Simulation summary

Na3PuBr7 [Cm, no. 8] was studied in r2SCAN+rVV10, where its magnetic moment at the Pu site equals 4.03 μ_B.

CoPd3 [Pmm2, no. 25] was studied in DFT (r2SCAN), where its magnetic moment at the Co site equals 2.33 μ_B. Measurements on CoPd3 (phase not stated) find an ordered moment of 1.92 μB (for Co, neutron diffraction).

Within r2SCAN+rVV10, Ce4As3 [I-43d, no. 220] is found to have a magnetic moment at the Ce site of 1.24 μ_B and a magnetic moment at the As site of -0.04 μ_B.

Within DFT (r2SCAN), CaCu3Ga2Ru2O12 [Pn-3, no. 201] is found to have a magnetic moment at the Cu site of -0.51 μ_B, a magnetic moment at the Ru site of 1.40 μ_B and a magnetic moment at the O site of 0.06 μ_B.